DFT results

DFT (r2SCAN) run on Li15Hf8N16 in P3m1, #156 finished: net moment = 0.00 μB/formula unit